Computed values

Ca$_6$Co$_2$Sn$_7$ (space group C2/m) by DFT-r2SCAN -> E$_f$ -0.55 eV/atom
BaAu4Sn12 (space group Im-3) by DFT-r2SCAN -> modulus of rigidity 27.2 GPa, E 71.9 GPa, transverse contraction ratio 0.32, theoretical density 8.64 g/cm³, bulk modulus (K) 67.0 GPa, A^U 0.16
O$_6$SbSnV (space group P4$_2$nm) by r2SCAN+U -> magnitude of the V spin magnetic moment with spin-orbit coupling 1.53 μ_B
MoCrPd6 (space group P4/mmm) by DFT-r2SCAN -> average Bader charge of Mo 1.08 e, average Bader charge of Cr 0.95 e, average Bader charge of Pd -0.34 e
Cd$_3$MgSe$_2$Te$_2$ (space group Cmm2) by DFT-r2SCAN -> volume 31.4 Å³/atom
HfNb$_5$ (space group C2/m) by PET-MAD-S 1.6 (machine-learned potential) -> lowest ω$_{opt}$(Γ) (< 0 if imaginary) 100.6 cm⁻¹
GdH$_4$NO$_{12}$P$_4$ (space group C2/c) by DFT-HSE06 -> calculated energy gap 7.52 eV
VW (space group Fd-3m) by DFT-PBEsol -> compression modulus 260 GPa
Mn$_{13}$Si$_2$ (space group P-1) by DFT-r2SCAN -> modulus of rigidity 62 GPa
DyGeTe$_3$ (space group P-31m) by rVV10 -> electron spin polarization in an energy window around E$_F$ -74.48 %, max. atomic spin moment m$_s$ 4.702 μ_B
Mg$_6$Sc$_2$Y(0001) slab (space group P6/mmm), top layer half a plane of YSc$_2$, then 6 Mg by DFT-r2SCAN -> mean in-plane tensile surface stress 0.2 N/m
chalcopyrite copper aluminum ditelluride by r2SCAN+rVV10 -> average linear thermal expansion coefficient at room temperature 8.0 ppm/K, mean α$_L$ (300–1000 K) 8.6 ppm/K, fully quasi-harmonic thermal expansion coefficient at room temperature 8.4 ppm/K, Grüneisen parameter γ at room temperature 0.97, thermal pressure coefficient γ$_V$ at room temperature 1.4 MPa/K, ZPE-induced relative change in equilibrium volume 0.42 % of volume [expt.: linear thermal expansion coefficient 9.13 10⁻⁶/K (chalcopyrite, powder, 298 K, average over directions, (2a+c)/3, X-ray diffraction)]
Al$_3$PtSn$_2$Y$_3$ (space group P-62m) by DFT-r2SCAN -> N(E$_F$) including spin-orbit coupling 0.45 per eV per atom
Ca$_2$Co$_4$Ge$_3$P (space group P4mm) by r2SCAN+rVV10 -> theoretical density 6.12 g/cm³, ΔE vs. competing phases 1 meV per atom, cohesive energy of the solid 4.54 eV/atom, N(E$_F$) 0.41 per eV per atom
columbite-type zinc metavanadate(110) slab, top layer O, then O and V by DFT-r2SCAN -> shift of the outer O atoms toward the vacuum, relative to the slab midplane 0.06 Å
hafnon (hafnium silicate), nearest-neighbor Al$_\text{Si}$–Si$_\text{Hf}$ pair by DFT-HSE06 (remark: Al_Si–Si_Hf can rearrange into a lower defect) -> (0/-1) CTL above the VBM 0.99 eV, (0/-1) CTL below the CBM 6.25 eV, (-1/-2) CTL above the VBM 5.60 eV, (-1/-2) CTL below the CBM 1.64 eV, (-2/-3) CTL above the VBM 5.94 eV, (-2/-3) CTL below the CBM 1.30 eV